{"compound": "Ta2V3Cr", "space_group": "R-3m", "method": "GGA-PBEsol", "remark": "without LO-TO splitting", "highest-frequency Γ mode without LO–TO splitting [cm-1]": 402}
{"compound": "Al₄AsBi₂Sb", "space_group": "P2/m", "system": "at 1.5 gigapascals", "method": "HSE", "remark": "without LO-TO splitting", "highest-frequency Γ mode without LO–TO splitting [cm-1]": 285}
{"compound": "Ca₂Se₄SrZn", "space_group": "Cmcm", "method": "r2SCAN+rVV10", "remark": "has imaginary modes; without LO-TO splitting", "highest-frequency Γ mode without LO–TO splitting [cm-1]": 258}
{"compound": "LaAgCdSb2", "space_group": "P3m1", "system": "at 3 GPa", "method": "HSE", "remark": "without LO-TO splitting", "highest-frequency Γ mode without LO–TO splitting [cm-1]": 153}